At the DFT-r2SCAN level, Sr₂Fe₂AsO₃ (No. 129) shows a net magnetic moment of 0.00 μB per formula unit.
At the r2SCAN+rVV10 level, Na₂Pa₂PuSe₆ (No. 12) shows a net magnetic moment of 8.00 μB per formula unit.
At the DFT-r2SCAN level, HfZnGa₂ (No. 131) shows a net magnetic moment of 0.00 μB per formula unit.
At the HSE06+D3 level, Lu₃SCl₇ (No. 156) shows a net magnetic moment of 0.00 μB per formula unit.